DFT results

| crystal | space group | theory | result |
|---|---|---|---|
| CoNi7B4 | Amm2 | SevenNet-0 (machine-learned potential) | G_Hill 72.10 GPa; Hill-averaged Young's modulus 196.0 GPa; Poisson's ratio (Voigt–Reuss–Hill average) 0.359; isotropic aggregate V_P 6.386 km s⁻¹; aggregate shear-wave velocity V_S 2.991 km s⁻¹; Θ_D (elastic) 485.4 K |
| CaGeZn | P6_3/mmc | GGA-PBEsol | enthalpy of formation -0.56 eV atom⁻¹ |